First-principles data

HSE06 predicts that Ga2In5P7 (Imm2) has a cell volume of 674.8 Å³, a number of formula units Z of 2 and a volume per atom of 24.10 Å³.
MACE-MPA-0 (machine-learned potential) gives Ni6TiSiGe3 (P-6m2) a unit cell volume (11 atoms) of 140.1 Å³.
MACE-MPA-0 (machine-learned potential) predicts that Zn3SO2 (Pm) has a unit cell volume of 175.6 Å³ and a number of formula units Z of 2.
PET-MAD-S 1.6 (machine-learned potential) gives In2Ga3AlAs6 (Pmm2) a unit cell volume of 295.5 Å³ and a number of atoms in the cell of 12.